Calculated properties

At the r2SCAN level, NiAs-type nickel(II) selenide shows a unit cell volume of 60.76 Å³ and a number of atoms in the cell of 4.

According to r2SCAN, Cu2CsSi [R-3m, No. 166] has a volume of the conventional unit cell (hexagonal axes) of 291.5 Å³, a number of formula units Z of 3 and a volume per atom of 24.29 Å³.

At the optB88-vdW level, In6AgBa [P4/mmm, No. 123] shows a unit cell volume of 228.3 Å³, a number of atoms in the cell of 8 and a volume per atom of 28.54 Å³.

At the PBEsol level, HgZn4SSe4 [R3m] shows a volume of the unit cell (hexagonal axes) of 688.4 Å³ and a number of formula units Z of 3.

According to HSE06, Ga5N2P2Sb [R3m] has a cell volume (hexagonal axes) of 541.2 Å³, a number of formula units Z of 3 and a volume per atom of 18.04 Å³.

At the r2SCAN level, Sc2ZnGeO6 [P4/mmm, No. 123] shows a conventional cell volume of 105.5 Å³, a number of formula units Z of 1 and a volume per atom of 10.55 Å³.

At the MACE-MPA-0 (machine-learned potential) level, CrAgBaTe3 [P21/m, No. 11] shows a cell volume V of 360.4 Å³ and a number of atoms in the cell of 12.

At the r2SCAN level, ordered GaP0.75Sb0.25 [I-42m, No. 121] shows a unit cell volume of 354.3 Å³ and a number of atoms in the cell of 16.